Crystal & Symmetry & Method & Total magnetic moment [μB/formula unit] \\
\hline
Li5Cu(PO4)2 & Pm & r²SCAN+U & 0.00 \\
TlMnO$_{4}$ & Pnma, No. 62 & r²SCAN+U & 0.00 \\
SrBi$_{2}$W$_{4}$O$_{16}$ & C2/c, No. 15 & r²SCAN+rVV10 & 0.00 \\
NaBrCl$_{4}$ & P4/mbm, No. 127 & r²SCAN & 0.00 \\